First-principles data

r2SCAN+U run on triclinic Li₂VIO₇ [P1] finished: density = 4.04 g/cm³, energy above competing phases = 48 meV/atom
DFT (r2SCAN) run on orthorhombic K-Cd compound KCd₂ [Imma] finished: density = 4.69 g/cm³, energy above competing phases = 15 meV/atom, cohesive energy = 1.08 eV/atom, states at Fermi level = 0.59 per eV per atom
r2SCAN+rVV10 run on triclinic Fe(OH)Cl₂·H₂O [P1̄] finished: density = 2.51 g/cm³, energy above competing phases = 15 meV/atom, cohesive energy = 3.69 eV/atom
DFT (r2SCAN) run on monoclinic Na₃MgNbO₅ (sodium magnesium niobium oxide) [C2] finished: density = 3.91 g/cm³, energy above competing phases = 28 meV/atom, cohesive energy = 5.07 eV/atom
DFT (r2SCAN) run on cubic RhSeI [F4̄3m] finished: density = 6.29 g/cm³, energy above competing phases = -17 meV/atom, cohesive energy = 3.54 eV/atom
DFT (PBEsol) run on tetragonal Pt-Tl compound PtTl₂ [I4/mcm] finished: density = 15.33 g/cm³, states at Fermi level = 0.38 per eV per atom
DFT (PBEsol) run on tetragonal Rh-Pt-Ti compound RhPtTi₂ [P4/mmm] finished: density = 10.94 g/cm³, mean distance to the nearest neighbour = 2.694 Å, lattice constant a = 3.257 Å, lattice constant c = 5.635 Å, mean distance from the Ti site to its 14 nearest neighbours = 2.876 Å
DFT (r2SCAN) run on tetragonal LuYTaVO₈ [I4̄] finished: density = 7.26 g/cm³, cohesive energy = 7.03 eV/atom
DFT (r2SCAN) run on Lu2O2S [P63/mmc] finished: density = 8.93 g/cm³, energy above competing phases = -92 meV/atom, cohesive energy = 6.91 eV/atom [measured: Lu2O2S (P-3m1): density 8.9 g/cm³]
r2SCAN+rVV10 run on tetragonal Rb₂TeI₂Cl₄ [I4/mmm] finished: density = 3.74 g/cm³, energy above competing phases = 25 meV/atom, cohesive energy = 2.68 eV/atom
DFT (PBE) run on orthorhombic TaRhSi (tantalum rhodium silicide) [Pnma] finished: density = 11.71 g/cm³, energy above competing phases = -149 meV/atom, cohesive energy = 6.98 eV/atom, states at Fermi level = 0.20 per eV per atom
r2SCAN+D4 run on monoclinic ThTeClF [P2₁/m] finished: density = 7.08 g/cm³
DFT (r2SCAN) run on CsScP2O7 [R3m] finished: density = 3.46 g/cm³, energy above competing phases = 56 meV/atom, cohesive energy = 5.68 eV/atom
r2SCAN+rVV10 run on rhombohedral ordered Ga₀.₅Al₀.₅F₃ [R3̄] finished: density = 4.08 g/cm³, energy above competing phases = 4 meV/atom
r2SCAN+U run on hexagonal Ca₂MnSF₄ [P6₃/mmc] finished: density = 3.23 g/cm³, energy above competing phases = 76 meV/atom
DFT (r2SCAN) run on trigonal K₂MnF₆ (potassium hexafluoromanganate(IV)) [P3̄m1] finished: density = 3.29 g/cm³, energy above competing phases = -62 meV/atom, cohesive energy = 4.14 eV/atom [measured: density 3.125 g/cm³ (trigonal, K2GeF6 type, X-ray diffraction)]
DFT (r2SCAN) run on K2NaSbS3 [Cc] finished: density = 2.71 g/cm³, energy above competing phases = 27 meV/atom, cohesive energy = 3.13 eV/atom
r2SCAN+U run on CrRuO4 [Cmmm] finished: density = 5.93 g/cm³, states at Fermi level = 0.34 per eV per atom
r2SCAN+rVV10 run on rhombohedral BiCd₂I₇ (bismuth cadmium iodide) [R3̄] finished: density = 4.94 g/cm³, energy above competing phases = 139 meV/atom, cohesive energy = 2.03 eV/atom
hybrid DFT (HSE06) run on orthorhombic BaHo₂NiO₅ (barium holmium nickel oxide) [Immm] finished: density = 8.32 g/cm³, energy above competing phases = 11 meV/atom
DFT (r2SCAN) run on monoclinic ordered Na₀.₅Li₀.₅MgN [P2₁/m] finished: density = 2.31 g/cm³, cohesive energy = 3.19 eV/atom
optB86b-vdW run on triclinic SbCl₅·H₂O [P1] finished: density = 2.63 g/cm³
r2SCAN+rVV10 run on ThOSe [P4/nmm] finished: density = 9.52 g/cm³, energy above competing phases = -109 meV/atom, cohesive energy = 7.24 eV/atom [measured: density 9.49 g/cm³ (PbFCl type, X-ray density, X-ray diffraction)]
DFT (PBEsol) run on rhombohedral Ni₃Be₂Si₂ (nickel beryllium silicide) [R3̄m] finished: density = 5.71 g/cm³, states at Fermi level = 0.29 per eV per atom